DFT results

tetragonal SrZrO$_{3}$ (P4/mbm)
functional: r2SCAN meta-GGA
density: 5.40 g/cm³
energy above competing phases: 17 meV/atom
cohesive energy: 6.78 eV/atom
measured: SrZrO3 (Pnma): density 5.48 g/cm³

rhombohedral NiCrF$_{6}$ (R$\bar{3}$)
functional: r²SCAN+U
density: 4.00 g/cm³
energy above competing phases: -31 meV/atom

tetragonal EuZn$_{2}$Si$_{2}$ (I4/mmm)
functional: r2SCAN meta-GGA
density: 6.19 g/cm³
energy above competing phases: -6 meV/atom
cohesive energy: 3.31 eV/atom
states at Fermi level: 0.21 per eV per atom

monoclinic La$_{2}$NiAlO$_{6}$ (P2$_{1}$/c)
functional: r²SCAN+U
density: 6.84 g/cm³
energy above competing phases: 15 meV/atom

monoclinic YPd$_{2}$Be$_{5}$ (C2/m)
functional: r2SCAN meta-GGA
density: 5.83 g/cm³
energy above competing phases: 72 meV/atom
states at Fermi level: 0.38 per eV per atom

monoclinic MnFeVO$_{5}$ (C2/c)
functional: r²SCAN+U
density: 4.03 g/cm³

monoclinic RbGd$_{2}$F$_{7}$ (C2/m)
functional: DFT (PBE)
density: 6.00 g/cm³
energy above competing phases: 81 meV/atom
cohesive energy: 5.37 eV/atom

Gd2ScAs2 (P4/mbm)
functional: DFT (PBE)
density: 7.23 g/cm³
energy above competing phases: 21 meV/atom
cohesive energy: 4.69 eV/atom
states at Fermi level: 1.07 per eV per atom

cubic Ba$_{2}$ZrTiO$_{6}$ (Fm$\bar{3}$m)
functional: r2SCAN meta-GGA
density: 6.16 g/cm³
energy above competing phases: 1 meV/atom
cohesive energy: 6.65 eV/atom

cubic LuPtSi (F$\bar{4}$3m)
functional: r2SCAN meta-GGA
density: 10.86 g/cm³
cohesive energy: 5.86 eV/atom
states at Fermi level: 0.866 per eV per atom

Mn3IrPd2 (P4/mmm)
functional: DFT (PBE)
density: 11.08 g/cm³
energy above competing phases: 25 meV/atom
cohesive energy: 4.69 eV/atom
states at Fermi level: 0.65 per eV per atom

tetragonal Ba$_{2}$AgFeO$_{4}$ (P4/mmm)
functional: r2SCAN meta-GGA
density: 6.23 g/cm³
cohesive energy: 4.93 eV/atom

hexagonal Y$_{2}$BeSi$_{3}$ (P6/mmm)
functional: r2SCAN meta-GGA
density: 4.17 g/cm³
cohesive energy: 5.05 eV/atom
states at Fermi level: 0.24 per eV per atom

SrMgTl2 (Fm-3m)
functional: r2SCAN meta-GGA
density: 7.63 g/cm³
cohesive energy: 2.24 eV/atom
states at Fermi level: 0.262 per eV per atom

hexagonal YI$_{3}$ (P6$_{3}$/mcm)
functional: r²SCAN+rVV10
density: 4.47 g/cm³
cohesive energy: 3.75 eV/atom
measured: YI3 (R-3): cohesive energy 3.46 eV per atom (heats of formation); YI3 (trigonal, R-3): density 4.62 g/cm³

orthorhombic PbAl$_{2}$S$_{4}$ (Cccm)
functional: r²SCAN+rVV10
density: 4.03 g/cm³
energy above competing phases: 13 meV/atom
cohesive energy: 4.39 eV/atom
measured: PbAl2S4 (tetragonal): density 4.08 g/cm³ (X-ray density)

tetragonal SrPtSn$_{3}$ (I4mm)
functional: DFT (PBE)
density: 7.85 g/cm³
energy above competing phases: -19 meV/atom
cohesive energy: 3.93 eV/atom
states at Fermi level: 0.36 per eV per atom

rhombohedral Li$_{7}$Ca$_{6}$ (R$\bar{3}$m)
functional: r²SCAN+rVV10
density: 1.18 g/cm³
energy above competing phases: 19 meV/atom
cohesive energy: 1.89 eV/atom
states at Fermi level: 0.78 per eV per atom

cubic Li$_{2}$RhGe (F$\bar{4}$3m)
functional: r2SCAN meta-GGA
density: 6.07 g/cm³
cohesive energy: 3.64 eV/atom
states at Fermi level: 0.40 per eV per atom

trigonal LiPdCrF$_{6}$ (P$\bar{3}$1c)
functional: DFT (PBE)
density: 4.29 g/cm³
energy above competing phases: 8 meV/atom
cohesive energy: 4.05 eV/atom

tI32-BaGe$_{3}$
functional: r2SCAN meta-GGA
density: 5.99 g/cm³
energy above competing phases: 142 meV/atom
cohesive energy: 3.75 eV/atom
states at Fermi level: 0.40 per eV per atom

trigonal BiPtTe (P3m1)
functional: r2SCAN meta-GGA
density: 11.07 g/cm³
energy above competing phases: -9 meV/atom
cohesive energy: 3.77 eV/atom
states at Fermi level: 0.45 per eV per atom
measured: BiPtTe (maslovite, Pa-3): density 11.81 g/cm³ (calculated from X-ray cell)

tetragonal BaGa$_{2}$Ge$_{2}$ (I4/mmm)
functional: r²SCAN+rVV10
density: 6.04 g/cm³
cohesive energy: 3.69 eV/atom
states at Fermi level: 0.336 per eV per atom

spinel Mg$_{2}$GeO$_{4}$
functional: r2SCAN meta-GGA
density: 4.39 g/cm³
energy above competing phases: -20 meV/atom
cohesive energy: 5.22 eV/atom
measured: density 4.389 g/cm³ (spinel, single crystal, 298 K)